Calculated properties

Ge4MoSi4Ti2W in C222, orthorhombic
functional: DFT-PBEsol
cell volume V: 343.7 Å³
number of atoms in the cell: 24
volume per atom: 14.32 Å³

As2CuGa3Se2 in P-4m2, tetragonal
functional: OFR2
unit cell volume: 175.3 Å³
number of atoms in the cell: 8

Cs2KAlCl6 in Fm-3m
functional: DFT (LDA)
volume of the conventional unit cell (Z = 4): 1092 Å³

Ag2F6Te in P-31m, trigonal
functional: DFT-PBEsol
remark: doubtful: it relaxed to a cell whose proportions differ from the given one's by over 8%
unit cell volume: 144.5 Å³
number of atoms in the cell: 9

AuMn in Pm-3m, cubic
functional: DFT-PBEsol
remark: not the ground state
volume of the unit cell (2 atoms): 31.39 Å³
volume per atom: 15.70 Å³

W3BC3 in Imm2
functional: DFT-HSE06
unit cell volume (Z = 2): 139.0 Å³

Au2Pt in C2/m, monoclinic
functional: DFT-PBEsol
unit cell volume (12 atoms): 195.5 Å³
volume per atom: 16.29 Å³

GeSiW in C2/m, monoclinic
functional: DFT-PBEsol
conventional cell volume (12 atoms): 169.5 Å³

SrTl3 in Pm-3m, cubic
functional: DFT-PBEsol
unit-cell volume: 116.0 Å³
number of formula units Z: 1
volume per atom: 29.01 Å³

AlGaInSb3 in P3m1, trigonal
functional: MACE-MPA-0+D3(BJ) (machine-learned potential)
cell volume V: 183.8 Å³
number of atoms in the cell: 6
volume per atom: 30.64 Å³

Al5BiMn4 in P4/nmm, tetragonal
functional: DFT-r2SCAN
unit cell volume (Z = 2): 329.4 Å³

KSmSe2 in R-3m
functional: PET-OMat-S (machine-learned potential)
conventional cell volume (hexagonal axes): 369.9 Å³
number of atoms in the cell: 12
volume per atom: 30.83 Å³

Ag2S in Fd-3m
functional: DFT-r2SCAN
cell volume: 1452 Å³
number of atoms in the cell: 72

Ge4HfO10 in C2/m, monoclinic
functional: DFT-r2SCAN
volume of the conventional unit cell: 318.0 Å³
number of atoms in the cell: 30
volume per atom: 10.60 Å³

AsBInP in Pmm2, orthorhombic
functional: DFT-r2SCAN
unit-cell volume (Z = 1): 76.12 Å³

Rb3YSc2Se6 in C2/m
functional: r2SCAN+rVV10
volume of the conventional unit cell (Z = 2): 675.4 Å³
volume per atom: 28.14 Å³